Calculated properties

Ba6AuAs [P-31c]; r2SCAN; barium electric field gradient (V<sub>zz</sub>): -14.2 ×10²¹ V/m²; (V<sub>xx</sub> − V<sub>yy</sub>)/V<sub>zz</sub> at the Ba site: 0.19; magnitude of C<sub>Q</sub>(Ba): 81.1 MHz; highest nuclear quadrupole resonance frequency of barium: 40.8 MHz; (V<sub>xx</sub> − V<sub>yy</sub>)/V<sub>zz</sub> at the As site: 0.00